DFT results

Formula & Space group & System & expt. & Theory & Remark & Result \\
\hline
ThAgTlSe₃ & Cmcm & - & - & r2SCAN+rVV10 shifted to the HSE06 gap & - & na(589 nm) 3.21; n (E ∥ b, λ = 589 nm) 3.06; RI at 589 nm (along c) 3.11 \\
ZnSe & P6₃mc & on the lattice of ZnS & unstrained ZnSe (F-43m): band gap 2.58 eV (298 K) & LC-ωPBE & - & calculated band gap 7.69 eV \\
AlAgO₂ & I4̄2d & - & - & r2SCAN & - & in-plane (ab) hole effective mass 2.1 m0 \\
BaCo4N2 & C2/m & - & - & r2SCAN & the magnetic order is undecided & site magnetic moment (max.) 2.01 Bohr magnetons; saturation magnetization 0.90 T; spin polarization ratio at the Fermi energy (absolute value) 42 %; energy gain of the FM state over the most stable alternative spin configuration 0.0 meV per magnetic atom \\
CaFe2O4-type Ho₂BaO₄ & - & - & - & HSE06 & - & κph at room temperature along the most thermally conductive direction, from the BTE at the HSE06 level 9.01 W/(m K) \\
Al₃Sc₄Y₂N₃ & C2/c & - & - & r2SCAN & - & E_f -1.28 eV per atom \\
MnC2H3PO6·2H2O & P21/c & - & - & r2SCAN+U+rVV10 & the magnetic order is undecided & magnetization M 0.00 μ_B/atom \\
Al₃DyC₃ & Pnma & (011) facet & - & r2SCAN+rVV10 & 4f levels left out & valence band maximum below the vacuum level 4.02 eV \\
C₂₄H₂₄O₁₈Yb₂ & P1̄ & - & - & r2SCAN+rVV10 shifted to the HSE06 gap & - & optical absorption edge at 1 μm⁻¹ (direct transitions only) 3.99 eV; calculated absorption onset energy minus bandgap 0.20 eV; optical absorption edge at 10 μm⁻¹ (direct transitions only) 6.74 eV; optical absorption coefficient for vertical transitions at a wavelength of 589 nm 0.00 per μm; limiting efficiency of a 0.5-micrometre-thick solar cell based on the direct absorption spectrum 0.0 % \\
U₅Ge₄ & P6₃/mcm & (101̄0) facet & - & RPBE & - & E_ads(C) from RPBE 1.30 eV \\
BiPt₂Hf₂KSb₂ & P3m1 & - & - & r2SCAN & - & E_f -0.80 eV per atom \\
Mg2Sn2AsP3 & C2 & (100) surface, ending in half a plane of AsP over MgSn, from the bulk band edges & - & r2SCAN+rVV10 & - & conduction band minimum below the vacuum level 4.00 eV \\
tetragonal YSi₂(103)/tetragonal Hf₂Ge(112) interface & - & - & - & r2SCAN+rVV10 & - & interfacial work of separation 2.81 J/m2; minimum interfacial distance 2.50 angstrom; work function of YSi₂ minus that of Hf₂Ge 1.13 eV \\
C8H5NO2 & P-1 & - & - & r2SCAN+rVV10 & - & H–O nearest-neighbor distance 0.99 angstrom; C–H nearest-neighbor distance 1.08 angstrom; C–N nearest-neighbor distance 1.16 angstrom; C–O nearest-neighbor distance 1.25 angstrom; C–C nearest-neighbor distance 1.37 angstrom \\
GaN(0001) covered by BaGe₆ & - & - & - & r2SCAN & - & interface energy E_int 1.14 J/m2 \\
SnCaSr & Pnma & - & - & HSE06 & - & E_f -0.75 eV per atom \\
Zn₂Pt₅Ge & Pbam & - & - & r2SCAN & - & CIELAB lightness L* 84; CIELAB a* (+ red, − green) -1; CIELAB yellow-blue coordinate b* 7; chroma (C*ab) 7 \\
film of tetragonal ZrO₂(100) on TiO₂(112) (I4₁/amd) & - & - & - & r2SCAN+rVV10 with HSE06 band edges & - & valence band offset Ev(ZrO₂) − Ev(TiO₂) 0.441 eV; conduction band offset Ec(ZrO₂) − Ec(TiO₂) 2.54 eV \\
AgGa4S7 & Pmn21 & - & - & r2SCAN+rVV10 & - & E_hull 133 meV/atom; E_coh per atom 3.65 eV per atom; mass per unit volume 3.53 g cm⁻³ \\
LaMgMnSnO6 & Pc & - & - & r2SCAN+U & - & asymptotic Curie temperature -3.3 K \\
UCa₃O₆ & R3̄ & - & - & an optimally tuned hybrid (PBE-based, with a spin-orbit correction) & - & calculated difference between the minimum direct gap and the fundamental gap with the optimally tuned hybrid functional 0.00 eV \\
ZrSiO₄ & I4₁/amd & Hᵢ migration, zircon-type, -1 charge state & - & HSE06 & - & barrier to long-range migration in three dimensions 0.41 eV \\
Bi₃CaO₇ & Pnma & - & - & r2SCAN & - & Fermi-level DOS projected onto Ca 3d orbitals (per eV per Ca atom) 0.031; Fermi-level DOS projected onto Bi 6s orbitals (per eV per Bi atom) 0.19; Fermi-level DOS projected onto Bi 6p orbitals (per eV per Bi atom) 0.070; Fermi-level DOS projected onto O 2p orbitals (per eV per O atom) 0.29 \\
SrMg2N2 & P-3m1 & Li on Sr's site, in the growth that favours it most & - & r2SCAN with HSE06 band edges & further charges may be stable & formation energy at the VBM for charge state 0 2.48 eV; formation energy at the VBM for charge state -1 2.79 eV \\
AgY₈Ge₃Te₄ & R3̄m & - & - & r2SCAN+rVV10 & - & calculated band gap including spin-orbit coupling 0.00 eV \\
AlIr₄Sr₂Ge₃ & P4̄m2 & - & - & r2SCAN & - & Fermi-level DOS projected onto Sr 4d orbitals (per eV per Sr atom) 0.31; Fermi-level DOS projected onto Ir 5d orbitals (per eV per Ir atom) 0.37; Fermi-level DOS projected onto Al 3p orbitals (per eV per Al atom) 0.33; Fermi-level DOS projected onto Ge 4s orbitals (per eV per Ge atom) 0.060; Fermi-level DOS projected onto Ge 4p orbitals (per eV per Ge atom) 0.27 \\
BaSnS3 & Pnma & - & - & AMSET without the carriers' screening of phonons (r2SCAN's bands fitted to HSE06's, with spin-orbit coupling) & - & μh (AMSET, 900 K) 2 cm²/(V s); p-type PF_max (AMSET, 900 K) 5.1 μW/(cm K²); p-type Seebeck coefficient S (10¹⁹ cm⁻³, 900 K, AMSET) 520 uV/K; dimensionless figure of merit at 900 K, optimized over hole concentration, for an assumed phonon thermal conductivity 0.38; hole mobility μh at 900 K along the second-highest-mobility axis (AMSET) 2 cm²/(V s); inverse hole lifetime due to polar phonons in the impurity-free crystal at 900 K 644.9 per ps \\
YₓMg₁₋ₓNiSb (x = 0.476) & F4̄3m & configurationally random alloy & - & r2SCAN & - & mean nearest-neighbor Y–Ni bond distance 2.72 angstrom; mean nearest-neighbor Mg–Ni bond distance 2.66 angstrom \\
GaTi₄SbN₂ & P6̄m2 & - & - & r2SCAN & - & magnitude of the Sb quadrupole coupling constant 276 MHz; highest Sb NQR frequency 82.8 MHz; Vzz at the N nucleus -0.22 ×10²¹ V/m²; asymmetry parameter of the electric field gradient at N 0.00; magnitude of the N quadrupole coupling constant 0.109 MHz; highest N NQR frequency 0.082 MHz \\
C₈H₁₈Si₂ & P2₁/c & - & - & r2SCAN+rVV10 & - & single-crystal elastic constant C11 15.5 GPa; single-crystal elastic constant C12 5.6 GPa; single-crystal elastic constant C13 7.1 GPa; single-crystal elastic constant C22 14.1 GPa; single-crystal elastic constant C23 4.4 GPa; single-crystal elastic constant C33 14.3 GPa \\
CrNaK₂Cl₆ & Fm3̄m & - & - & r2SCAN+U+rVV10 & - & E_hull 16 meV/atom; mass per unit volume 2.45 g cm⁻³ \\
TmO₂H₂Cl & P2₁/m & at 300 K & - & r2SCAN+rVV10 & - & frequency at 50% cumulative lattice thermal conductivity for 100 nm grains 76 cm⁻¹ \\